OsFeCl₈ (Cmcm) | r²SCAN with spin-orbit coupling in second variation | r2SCAN m_orb at the site with the largest local moment 0.026 μ_B
KAlMo2O8 (P-3m1) | G0W0@r²SCAN | calculated E_g,dir − E_g (G0W0, no excitonic effects) 0.00 eV
Al₂Li₃ (R-3m), in the unit cell of Li₃In₂ | DFT-PBEsol | density of states within about 0.2 eV of the Fermi energy 0.222 states/eV per atom | direction-averaged Drude plasma frequency 4.767 eV | free-carrier plasma energy in the ab plane 4.867 eV | free-carrier plasma energy in the c direction 4.560 eV | directionally averaged resistivity–mean free path product 18.52 10⁻¹⁶ Ω m² | in-plane ρλ product 17.54 10⁻¹⁶ Ω m²
LiBiTi2O6 (R3) | DFT-HSE06 | static k value 76
Mg3AsCl3 (Pm-3m), start: r²SCAN | G0W0@r²SCAN | minimum direct band gap E_g (G0W0 on r2SCAN) 4.28 eV | E_g,dir − E_g (G0W0 on r2SCAN) 0.02 eV
(103)-oriented Ni₂YSi₂ surface (I4/mmm) | RPBE | adsorption energy of atomic hydrogen at the GGA-RPBE level -0.27 eV | adsorption energy of atomic nitrogen at the GGA-RPBE level -0.72 eV | RPBE adsorption energy of H relative to that of N 0.45 eV
Bi2Te2Se (R-3m), sheet, 2 layers | SevenNet-0+D3(BJ) (machine-learned potential) | energy of cleavage 0.4 J/m2
tetragonal Ni₂BaAs₂ | DFT-r2SCAN | solar absorptivity of a planar surface 49 % | plasmonic figure of merit −ε′/ε″ at 555 nm 0.00 | 555 nm reflectivity 33 % | absolute reflectance anisotropy between polarizations at 555 nm 30 points | middle principal plasma frequency normalised by the highest 1
In₂MgCl₄ (I-42d) | DFT-PBE | density 2.84 g/cm^3 | energy relative to competing phases 48 meV per atom | cohesive energy E_c 2.96 eV/atom
rock-salt TiC (Fm-3m) | DFT-PBEsol | density of states within about 0.4 eV of the Fermi energy 0.163 states/eV per atom | direction-averaged Drude plasma frequency 3.601 eV | directionally averaged resistivity–mean free path product 23.47 10⁻¹⁶ Ω m²
Sr₄SeS₃ (Pm-3m) | DFT-PBE (remark: doubtful: it includes the strain energy of another functional's geometry) | formation energy -2.1 eV/atom
AlReW₂Si₅ (I4mm) | DFT (LDA) | 1/α at 30.4 nm (TDDFT) 37.4 nm | 1/α at 58.4 nm (TDDFT) 13.8 nm | TD-DFT reflectivity R at λ = 30.4 nm 0.17 % | TD-DFT reflectivity R at λ = 58.4 nm 42.5 %
KBaP (F-43m) | DFT-HSE06 | calculated E_g^dir 2.00 eV
Sn₄Rh₄Ca₃ (I-43m) | linear response in PBEsol | electron-phonon coupling constant λ 0.32
AgTi₂ (I4/mmm), ε_biax = -1.5% in the (001) plane | DFT-PBEsol | density of states within about 0.2 eV of the Fermi energy 0.795 states/eV per atom | mean Fermi velocity ⟨v_F⟩ 3.142 10⁵ m/s | direction-averaged Drude plasma frequency 4.148 eV | free-carrier plasma energy in the ab plane 3.940 eV | free-carrier plasma energy in the c direction 4.537 eV | directionally averaged resistivity–mean free path product 11.79 10⁻¹⁶ Ω m²
FeNaF₄ (I4₁md) | r²SCAN+U | density 3.41 g/cm^3 | energy relative to competing phases 35 meV per atom [measured: FeNaF4 (NaNbO2F2 type, P21/c): density 3.28 g/cm³ (single crystal, measured density)]